DFT results

Formula  Symmetry  System  Theory  Remark  Result
monoclinic CdCu₂Se₃SnTe  Cm  biaxially strained by -0.5% in the (010) plane  BEEF-vdW  -  lowest optical phonon frequency at Γ (imaginary shown as negative) 42.68 1/cm
orthorhombic NO₂ScZn₂  Cmc2₁  lattice parameters set to Zn₂GaNO₂ values  MACE-MPA-0 (machine-learned potential)  -  lowest optical phonon frequency at Γ (imaginary shown as negative) 95.98 1/cm
cubic AlF₆Sr  Fm3̄m  biaxially strained by +3.6% in the (001) plane  PET-MAD-S 1.6 (machine-learned potential)  -  lowest optical phonon frequency at Γ (imaginary shown as negative) 18.37 1/cm
tetragonal CuIn₂SbSe₂  I4̄m2  lattice parameters set to CuIn₂AsSe₂ values  r2SCAN meta-GGA  -  lowest optical phonon frequency at Γ (imaginary shown as negative) 23.28 1/cm
trigonal Se₂Te₂VW  P3m1  -  rVV10  -  lowest optical phonon frequency at Γ (imaginary shown as negative) 20.44 1/cm
hexagonal Al₃AsSb₂  P6₃mc  -  PET-OMat-S (machine-learned potential)  -  lowest optical phonon frequency at Γ (imaginary shown as negative) 34.37 1/cm; κl,avg (300 K) 23.95 W m-1 K-1; κ_lat ⊥ c at room temperature 26.22 W m-1 K-1; κL along the c axis at room temperature 19.40 W m-1 K-1; directionally averaged lattice thermal conductivity at room temperature without isotope scattering 24.30 W m-1 K-1
YCo2Ge2  I4/mmm  +3% biaxial strain in the (001) plane  HSE06 hybrid DFT  -  lowest optical phonon frequency at Γ (imaginary shown as negative) 139.3 1/cm
γ'-CMo  P6₃/mmc  at a pressure of 8 GPa  PET-OMat-S (machine-learned potential)  -  lowest optical phonon frequency at Γ (imaginary shown as negative) 126.0 1/cm
Ga4AlN3Sb2  R3m  -  DFT (PBEsol)  -  lowest optical phonon frequency at Γ (imaginary shown as negative) -25.40 1/cm
trigonal CaI₆RbSb  P312  biaxially strained by -0.75% in the (0001) plane  HSE06 hybrid DFT  -  lowest optical phonon frequency at Γ (imaginary shown as negative) 18.37 1/cm
AlB2-type B₂Zr  -  -  HSE06 hybrid DFT  -  lowest optical phonon frequency at Γ (imaginary shown as negative) 469.7 1/cm
monoclinic Ca₂N₂S  C2/c  -  SevenNet-l3i5 (machine-learned potential)  -  lowest optical phonon frequency at Γ (imaginary shown as negative) 110.0 1/cm
monoclinic CsHg₂RbS₄Tl₂  P2  biaxially strained by -0.5% in the (001) plane  r2SCAN meta-GGA  -  lowest optical phonon frequency at Γ (imaginary shown as negative) 14.96 1/cm; relative permittivity εr (electronic contribution, averaged over directions) 4.609; orientationally averaged refractive index in the long-wavelength limit 2.147
SrN6  Fddd  -  DFT (PBEsol)  -  lowest optical phonon frequency at Γ (imaginary shown as negative) 57.59 1/cm; relative permittivity εr (electronic contribution, averaged over directions) 3.035; orientationally averaged refractive index in the long-wavelength limit 1.742
orthorhombic As₃Au₄PSr₄  Imm2  biaxially strained by -1.5% in the (001) plane  MACE-MPA-0 (machine-learned potential)  -  lowest optical phonon frequency at Γ (imaginary shown as negative) 20.57 1/cm
orthorhombic Ir₅V  Cmmm  -  MACE-MPA-0 (machine-learned potential)  -  lowest optical phonon frequency at Γ (imaginary shown as negative) 93.32 1/cm
tetragonal MnPb₂  I4/mcm  shear strain of +3% between the [110] and [001] directions  r2SCAN meta-GGA  -  lowest optical phonon frequency at Γ (imaginary shown as negative) 46.23 1/cm
PdNiP  P-62m  on the lattice of FeNiP  r2SCAN meta-GGA  -  lowest optical phonon frequency at Γ (imaginary shown as negative) 130.1 1/cm
monoclinic Mo₂SSe₇W₂  Cm  -1.5% strain applied along the [001] axis  GFN1-xTB (tight binding)  doubtful: it relaxed to a cell whose proportions differ from the given one's by over 8%  lowest optical phonon frequency at Γ (imaginary shown as negative) 21.36 1/cm
hexagonal AlSb  P6₃/mmc  biaxially strained by +1% in the (0001) plane  DFT (PBEsol)  -  lowest optical phonon frequency at Γ (imaginary shown as negative) 106.4 1/cm
rhombohedral AlB₃Sb₄  R3m  -  DFT (PBEsol)  -  lowest optical phonon frequency at Γ (imaginary shown as negative) 44.05 1/cm
hexagonal CCu₃  P6₃22  -  SG4  -  lowest optical phonon frequency at Γ (imaginary shown as negative) 85.41 1/cm
orthorhombic AgAlCoNi  Pmm2  -  PET-OMat-S (machine-learned potential)  -  lowest optical phonon frequency at Γ (imaginary shown as negative) 101.0 1/cm
tetragonal CaIr₂Zr₂  I4/mmm  biaxially strained by -3% in the (001) plane  r2SCAN meta-GGA  -  lowest optical phonon frequency at Γ (imaginary shown as negative) 100.3 1/cm